First-principles data

Q: What does GGA-PBEsol give for Cd2O4Pt (Pbam) (in the unit cell of Ca2PtO4)?
A: The lowest optical phonon at the zone centre (negative if imaginary) is 70.28 cm⁻¹.

Task: estimate the SevenNet-0 (machine-learned potential) result for MnCo4Pd (P2/m).
Answer: lowest optical phonon at the zone centre (negative if imaginary) 57.01 cm⁻¹

Task: estimate the r2SCAN+D3(BJ) result for I4Si (I-42m).
Answer: lowest optical phonon at the zone centre (negative if imaginary) 31.01 cm⁻¹

Q: What does rVV10 give for Ge2MnSe4 (R-3m) (P = 1 GPa)?
A: The lowest optical phonon at the zone centre (negative if imaginary) is 35.24 cm⁻¹.

Q: What does HSE give for NbPt (P4/mmm)?
A: The lowest optical phonon at the zone centre (negative if imaginary) is 143.4 cm⁻¹.

Q: What does r²SCAN give for Al2Co3W (P4/mmm) (+1.5% biaxial strain in (001), no Poisson relaxation)?
A: The lowest optical phonon at the zone centre (negative if imaginary) is 121.0 cm⁻¹.

Task: estimate the r²SCAN result for hexagonal CdS (uniaxially strained by -0.75% along [1-100]).
Answer: lowest optical phonon at the zone centre (negative if imaginary) 41.79 cm⁻¹

Q: What does HSE give for FeSi2 (Fm-3m) (-0.5% biaxial strain in the (111) plane)?
A: The lowest optical phonon at the zone centre (negative if imaginary) is 280.1 cm⁻¹.

Task: estimate the HSE result for In2Rh2Sn (P-3m1) ((0001) biaxial strain, ε = +1.5%).
Answer: lowest optical phonon at the zone centre (negative if imaginary) 103.9 cm⁻¹

Q: What does optPBE-vdW give for RhVZr2 (P4/mmm)?
A: The lowest optical phonon at the zone centre (negative if imaginary) is 114.6 cm⁻¹.

Q: What does r²SCAN give for BaMoF6 (R-3) (remark: doubtful: the run may have ended in a false, metastable or unconverged electronic or spin state)?
A: The lowest optical phonon at the zone centre (negative if imaginary) is -672.8 cm⁻¹.

Task: estimate the HSE result for CuPdSr2 (R3m).
Answer: lowest optical phonon at the zone centre (negative if imaginary) 70.97 cm⁻¹

Q: What does r²SCAN give for O5Sc2SeSr3 (P4/mmm)?
A: The lowest optical phonon at the zone centre (negative if imaginary) is 28.68 cm⁻¹, the mean electronic relative permittivity is 4.357 and the long-wavelength refractive index (mean over directions) is 2.087.

Task: estimate the HSE06+D3(BJ) result for In4SSe3 (R3m) (P = 2 GPa).
Answer: lowest optical phonon at the zone centre (negative if imaginary) 29.70 cm⁻¹

Q: What does r²SCAN give for MgS5SeZn5 (P3m1)?
A: The lowest optical phonon at the zone centre (negative if imaginary) is 36.29 cm⁻¹, the mean lattice thermal conductivity at 300 K is 13.45 W/(m K), the lattice thermal conductivity across the c axis at 300 K is 15.60 W/(m K) and the mean lattice thermal conductivity at 300 K with a single isotope of each element is 13.98 W/(m K).

Task: estimate the r²SCAN result for Ga2SeTe2 (Imm2) (+3% biaxial strain in (001), no Poisson relaxation).
Answer: lowest optical phonon at the zone centre (negative if imaginary) 50.08 cm⁻¹, mean electronic relative permittivity 7.929 and long-wavelength refractive index (mean over directions) 2.816